LaAl [Cmcm] was studied in DFT (r2SCAN), where its unit cell volume equals 424.5 Å³ and its number of formula units Z equals 8.

Within DFT (r2SCAN), Li3YAs2 [P-3m1] is found to have a cell volume V (Z = 1) of 104.7 Å³.

Nb4TiN5 [I4/mmm] was studied in PET-MAD-S 1.6 (machine-learned potential), where its unit cell volume (Z = 2) equals 210.6 Å³.

LiY3ZnAs4 [R3m] was studied in r2SCAN+rVV10, where its unit cell volume (hexagonal axes, 27 atoms) equals 592.6 Å³.